Calculated properties

Q: What does r2SCAN+rVV10 give for Pd<sub>3</sub>Pb<sub>2</sub>S<sub>2</sub> (R-3m)?
A: The volume of the conventional unit cell (hexagonal axes) is 428.6 Å³ and the number of formula units Z is 3.

Task: estimate the r2SCAN+D4+SOC result for silver tetrathioarsenate (I-42m).
Answer: volume of the conventional unit cell 358.0 Å³, number of formula units Z 2 and volume per atom 22.38 Å³

Task: estimate the r²SCAN result for SrSiN<sub>2</sub> (Pna2<sub>1</sub>).
Answer: volume of the conventional unit cell (Z = 4) 217.1 Å³

Q: What does Stillinger-Weber (force field) give for Cd2Hg2Se3Te (P3m1)?
A: The volume of the conventional unit cell is 235.0 Å³ and the number of formula units Z is 1.

Q: What does r2SCAN+rVV10 give for digallium pentatelluride (I4/m)?
A: The volume of the conventional unit cell (14 atoms) is 440.3 Å³ and the volume per atom is 31.45 Å³.

Task: estimate the r2SCAN+rVV10 result for TiPd<sub>7</sub> (Fm-3m).
Answer: volume of the conventional unit cell (Z = 4) 472.4 Å³ and volume per atom 14.76 Å³

Q: What does HSE06+D3 give for TaS<sub>2</sub>IBr (P-1)?
A: The volume of the conventional unit cell (10 atoms) is 270.1 Å³ and the volume per atom is 27.01 Å³.

Task: estimate the r2SCAN+rVV10 result for InHf3S6 (P-31m).
Answer: volume of the conventional unit cell 257.8 Å³ and number of formula units Z 1

Q: What does r²SCAN give for Sc<sub>2</sub>MnRh<sub>3</sub> (P-3m1)?
A: The volume of the conventional unit cell (Z = 1) is 93.84 Å³.

Task: estimate the PET-OMAD-S (machine-learned potential) result for BiScAl2N4 (R-3m).
Answer: volume of the conventional unit cell (hexagonal axes) 261.5 Å³, number of formula units Z 3 and volume per atom 10.90 Å³

Task: estimate the HSE result for Mg2GeO4 (Cmc21).
Answer: volume of the conventional unit cell 261.7 Å³ and number of atoms in the cell 28

Q: What does r²SCAN give for Zr2IBr2Cl3 (Amm2)?
A: The volume of the conventional unit cell (16 atoms) is 545.8 Å³.

Q: What does r2SCAN+D3(BJ) give for Li<sub>2</sub>AgBiBr<sub>6</sub> (R3)?
A: The volume of the conventional unit cell (hexagonal axes) is 803.5 Å³ and the number of formula units Z is 3.

Q: What does HSE12s give for YIn<sub>2</sub>Al (P4/mmm)?
A: The volume of the conventional unit cell is 91.34 Å³ and the number of formula units Z is 1.

Q: What does PET-OMAD-S (machine-learned potential) give for W<sub>3</sub>Ag (P2/m)?
A: The volume of the conventional unit cell is 63.42 Å³ and the number of atoms in the cell is 4.

Task: estimate the GGA-PBEsol result for beta-cobalt monoaluminide.
Answer: volume of the conventional unit cell (Z = 1) 22.66 Å³ and volume per atom 11.33 Å³

Q: What does GGA-PBEsol give for ordered Sc<sub>0.75</sub>In<sub>0.25</sub>N (Cmmm)?
A: The volume of the conventional unit cell is 184.1 Å³ and the number of atoms in the cell is 16.

Q: What does GGA-PBEsol give for GeIn<sub>2</sub>Te<sub>4</sub> (R-3m)?
A: The volume of the conventional unit cell (hexagonal axes, Z = 3) is 590.8 Å³.

Task: estimate the r²SCAN result for TaGaC (Ama2).
Answer: volume of the conventional unit cell 2167 Å³ and number of formula units Z 52

Task: estimate the GGA-PBE result for lead(II) zirconate (P4mm).
Answer: volume of the conventional unit cell 75.54 Å³ and number of formula units Z 1

Task: estimate the HSE06+D3 result for ordered Ga<sub>0.5</sub>Al<sub>0.5</sub>N (R3m).
Answer: volume of the conventional unit cell (hexagonal axes, 12 atoms) 127.7 Å³

Q: What does PET-MAD-S 1.6 (machine-learned potential) give for Tl2GeS (I-42d)?
A: The volume of the conventional unit cell (Z = 4) is 482.1 Å³ and the volume per atom is 30.13 Å³.

Task: estimate the r²SCAN result for Ni3Sn-type La<sub>3</sub>Al.
Answer: volume of the conventional unit cell (Z = 2) 247.8 Å³

Q: What does GGA-PBEsol give for Mg3NBi (Pm-3m)?
A: The volume of the conventional unit cell (Z = 1) is 84.62 Å³ and the volume per atom is 16.92 Å³.